{"formula": "ZnInAlSe4", "sg": "I-4", "case": "holes", "xc": "r²SCAN+SOC", "highest power factor over relaxation time (with a coefficient of at least 100 microvolt per K, 300 K) [×10¹⁰ W/(m K² s)]": 11}